* amorphous (In2O3)0.6(SnO2)0.24(HfO2)0.16: r2SCAN with HSE06's shift (remark: a learned potential made the glass) n (λ = 633 nm) 2.104
* amorphous Si42N35H23 (at.%, mass density 2.465 g cm⁻³): r2SCAN with HSE06's shift (remark: a learned potential made the glass; this method failed a lab check: refractive index) n (λ = 633 nm) 2.395
* amorphous (ZnO)0.66(HfO2)0.17(SnO2)0.17: r2SCAN with HSE06's shift (remark: a learned potential made the glass) n (λ = 633 nm) 2.051
* amorphous Si22B27N27H24 (at.%, mass density 2.616 g cm⁻³): r2SCAN with HSE06's shift (remark: a learned potential made the glass; this method failed a lab check: refractive index) n (λ = 633 nm) 2.490
* amorphous In78Ga13Hf9 oxide: r2SCAN with HSE06's shift (remark: a learned potential made the glass) n (λ = 633 nm) 2.095
* amorphous Ga58Sn42 oxide: r2SCAN with HSE06's shift (remark: a learned potential made the glass) n (λ = 633 nm) 1.982
* amorphous (In2O3)0.626(HfO2)0.374: r2SCAN with HSE06's shift (remark: a learned potential made the glass) n (λ = 633 nm) 2.101
* amorphous (ZnO)0.75(SnO2)0.16(GeO2)0.09: r2SCAN with HSE06's shift (remark: a learned potential made the glass) n (λ = 633 nm) 2.028